Calculated properties

Task: estimate the r2SCAN result for Y<sub>6</sub>C<sub>2</sub>O<sub>3</sub>N [C2/m].
Answer: N(E<sub>F</sub>) 0.14 per eV per atom

Task: estimate the r2SCAN result for HfPt<sub>2</sub>Ga<sub>2</sub> [Pmmn].
Answer: N(E<sub>F</sub>) 0.42 per eV per atom

Q: What does r²SCAN+rVV10 give for Ni<sub>5</sub>CoSe<sub>12</sub> [C2/m]?
A: The N(E<sub>F</sub>) is 0.29 per eV per atom.

Task: estimate the r2SCAN result for Pu<sub>2</sub>Mo<sub>3</sub>Si<sub>4</sub> [P2<sub>1</sub>/c].
Answer: N(E<sub>F</sub>) 0.79 per eV per atom

Task: estimate the r2SCAN result for MnNiRhGa [F-43m].
Answer: N(E<sub>F</sub>) 0.27 per eV per atom

Q: What does r2SCAN give for Ca<sub>2</sub>Mg<sub>5</sub>Au<sub>3</sub> [Cmc2<sub>1</sub>]?
A: The N(E<sub>F</sub>) is 0.45 per eV per atom.

Task: estimate the r2SCAN result for Ti<sub>3</sub>Ni<sub>2</sub>Ir [Cmmm].
Answer: N(E<sub>F</sub>) 0.66 per eV per atom

Task: estimate the r²SCAN+U+rVV10 result for KCuSbI<sub>6</sub> [C2].
Answer: N(E<sub>F</sub>) 0.35 per eV per atom

Q: What does r2SCAN give for Co<sub>3</sub>Ga<sub>16</sub> [Ccce]?
A: The N(E<sub>F</sub>) is 0.21 per eV per atom.

Task: estimate the r2SCAN result for Nb<sub>3</sub>Rh<sub>2</sub>Pt [P4/mmm].
Answer: N(E<sub>F</sub>) 0.79 per eV per atom

Q: What does r²SCAN+rVV10 give for Cs<sub>2</sub>PbBi [Pbcm]?
A: The N(E<sub>F</sub>) is 0.15 per eV per atom.

Task: estimate the r2SCAN result for Zr<sub>4</sub>RhPd<sub>3</sub> [Pm].
Answer: N(E<sub>F</sub>) 0.69 per eV per atom

Q: What does r2SCAN give for Pd<sub>4</sub>PtAu [P4/mmm]?
A: The N(E<sub>F</sub>) is 1.10 per eV per atom.

Q: What does r²SCAN+rVV10 give for CsCe2Se5 [Cmcm]?
A: The N(E<sub>F</sub>) is 1.01 per eV per atom.

Task: estimate the r2SCAN result for Ba<sub>3</sub>AlSb<sub>2</sub>O<sub>9</sub> [P-3m1].
Answer: N(E<sub>F</sub>) 0.060 per eV per atom

Task: estimate the r2SCAN result for Ca3Fe2Sn7 [Cmmm].
Answer: N(E<sub>F</sub>) 0.53 per eV per atom